First-principles data

tetragonal Ba2CuTeO6 (I4/mmm) by r2SCAN+U => calculated dE_g/d ln V -5.23 eV, band gap pressure coefficient 45.9 meV per GPa, calculated volume deformation potential of the minimum direct band gap -5.18 eV, magnetic moment increase Δμ/μ under 1% tensile volumetric strain -0.09 %